r²SCAN predicts that Cd2MgSe3 [Cmc21, No. 36] has a computed band gap of 1.83 eV.
r2SCAN+U+rVV10 gives MnMoTeO6 [P21212] a highest phonon frequency of 978 cm-1, a highest longitudinal phonon frequency at gamma of 976 cm-1, a mean phonon frequency of 356 cm-1, a Debye temperature of the mean phonon frequency of 682 K, a widest phonon gap of 129 cm-1 and a zero point energy of 66.1 meV/atom.